Computed values

TiTaO4 (titanium tantalum oxide) (space group R-3m, no. 166)
functional: PBE
unit cell volume (hexagonal axes): 182.6 Å³
number of formula units Z: 3

Ga2NP (space group P4/mmm, no. 123)
functional: PET-MAD-S 1.6 (machine-learned potential)
volume of the unit cell (Z = 1): 53.04 Å³